Computed values

compound & space group & case & functional & remark & result \\
\hline
SrMgGaGe$_2$ & I-4m2, no. 119 & - & r²SCAN & metallic, and in good metals electrons carry most of the heat & electronic thermal conductivity at 300 K from the Wiedemann–Franz law (PBEsol) 24 W/(m K); B/G ratio 2.34; speed of sound (longitudinal) 4.14 km/s; v$_t$ 2.16 km/s; average sound velocity 2.42 km/s; Debye temperature θ$_D$ 256 K; κ$_L$,min 0.59 W/(m K) \\
TbH3 & P-3c1 & - & r²SCAN & - & ΔE$_f$ -0.72 eV atom⁻¹ \\
RbSmSe$_2$(0001) on MoSe$_2$(0001) & - & - & r2SCAN+rVV10 & - & ideal work of separation (W$_{sep}$) 0.228 J/m²; shortest interfacial contact distance 3.42 angstrom; interface dipole Δ -2.08 eV \\
zirconium monophosphide (ZrP) & R3m, no. 160 & - & r²SCAN & - & bulk resistivity × MFP, basal plane 38.98 10⁻¹⁶ Ω m²; c-axis resistivity–mean free path product 88.68 10⁻¹⁶ Ω m² \\
lammerite (cupric arsenate) & P2$_1$/c, no. 14 & - & r2SCAN+U & - & θ$_{CW}$ -44 K \\
Rb2LiSn4 & P-1 & - & r²SCAN & - & distance to the convex hull 0.0 meV/atom; E$_{coh}$ 2.65 eV atom⁻¹; theoretical density 4.26 g/cm^3; formation enthalpy with spin-orbit coupling -0.349 eV atom⁻¹ \\
RbBSe$_3$ & P2$_1$/c, no. 14 & boron vacancy (VB), in the growth that favours it most & r2SCAN+rVV10 with HSE06 band edges & further charges may be stable & ΔE$_f$(q = +1) with the Fermi energy at the VBM 1.10 eV; ΔE$_f$(q = 0) with the Fermi energy at the VBM 1.28 eV; ΔE$_f$(q = -1) with the Fermi energy at the VBM 2.23 eV; ΔE$_f$(q = -2) with the Fermi energy at the VBM 4.07 eV; ΔE$_f$(q = -3) with the Fermi energy at the VBM 6.19 eV \\
Li$_2$AgPS$_4$ & Pmn2$_1$, no. 31 & - & r²SCAN & - & mean net atomic charge of Li from Bader analysis 0.89 e; mean net atomic charge of Ag from Bader analysis 0.45 e; mean net atomic charge of P from Bader analysis 1.58 e; mean net atomic charge of S from Bader analysis -0.95 e \\